First-principles data

Compound & Space group & Functional & Remark & Formation energy from the elements [eV per atom] & observed \\
\hline
La2NiO4 & I4/mmm & GGA-PBEsol & - & -2.68 & - \\
Ca3Cr2Si3O12 & Ia-3d & r2SCAN+rVV10 & - & -3.15 & formation enthalpy -6034.6 kJ/mol (uvarovite, 298 K) \\
Ba2PbO4 & Pbam & SevenNet-l3i5 (machine-learned potential) & - & -1.94 & - \\
Sc4IrCu2Zn & R-3m & r2SCAN+SOC & doubtful: it includes the strain energy of another functional's geometry & -0.56 & - \\
Nb8Ni & I4/mmm & MACE-MPA-0 (machine-learned potential) & - & -0.03 & - \\
AuAg3 & P-6m2 & r²SCAN & - & -0.02 & - \\
Hf5ZrN5 & C2/m & r²SCAN & - & -1.75 & - \\
Fe5Pt2 & C2/m & r²SCAN & - & -0.20 & - \\
AuGeP & P3m1 & GGA-PBEsol & - & 0.04 & - \\
Ag4HgGe2O7 & Cc & GGA-PBEsol & - & -0.78 & - \\
BaSr4Fe5O15 & Cmmm & r2SCAN+U & - & -2.22 & - \\
CuMgSi2O6 & C2/c & r²SCAN & - & -2.53 & - \\
NaMgSbCl6 & P-31c & r2SCAN+rVV10 & - & -1.68 & - \\
ScNb4C4 & I4/m & r²SCAN & - & -0.74 & - \\
Zr3Pt2S7Se3 & P3m1 & PET-OMAD-S+D3(BJ) (machine-learned potential) & - & -1.13 & - \\
Mg2InSbN4 & Pmn2_1 & r²SCAN & - & -0.45 & - \\